Simulation summary

amorphous 38ZrO2–37HfO2–25TiO2 (mol%) / r²SCAN+rVV10 (remark: a learned potential made the glass) / density 6.658 g/cm³ / Young's modulus 131.551 GPa / mean coordination of the cations 6.290 / mean bond length 2.079 Å / formation energy -3.600 eV/atom